We ran r²SCAN on LiCaAlN2 [P21/c] and found that its me* is 0.73 mₑ.
When RbScF2BrCl [I4/mmm, #139] is calculated with HSE (remark: doubtful), the me* is 3.17 mₑ.
We ran MS-PBEl on Ag2In2SeSTe2 [C2, #5] and found that its me* is 0.05 mₑ.
We ran r²SCAN+rVV10 on CsNa5Se3 [Cmcm, #63] and found that its me* is 0.26 mₑ.
When SnPt2S2Se4 [C2] is calculated with HSE06+D3(BJ) (remark: doubtful), the me* is 0.48 mₑ.
When InAl3As2P2 [Pm, #6] is calculated with LAK (remark: doubtful), the me* is 0.36 mₑ.
When LiPdO2 [P-1, #2] is calculated with r²SCAN, the me* is 2.50 mₑ.
We ran GGA-PBEsol on Ba4Zr3O10 [I4/mmm] (at 8 GPa) and found that its me* is 0.49 mₑ.
When FrNa2Be6(BO3)5 [C2] is calculated with r²SCAN, the me* is 0.54 mₑ.
We ran r²SCAN+rVV10 on KFeSe2 [C2/c, #15] and found that its me* is 4.50 mₑ.
When Ba2CaTe3 [P-3m1, #164] is calculated with HSE, the me* is 0.37 mₑ.
We ran r²SCAN+rVV10 on C11H11Cl2N3O3 [P-1, #2] and found that its me* is 7.20 mₑ.
We ran WC on B3 BeS (biaxial ε∥ = -1.5%, (111) plane) and found that its me* is 0.36 mₑ.
When Fr5H3Br2 [C2/m, #12] is calculated with r²SCAN+rVV10, the me* is 0.63 mₑ.
We ran r²SCAN on K3MgH5 [I4/mcm] and found that its me* is 0.85 mₑ.
When NaTaBr6 [C2/m] is calculated with r²SCAN (remark: doubtful), the me* is 1.49 mₑ.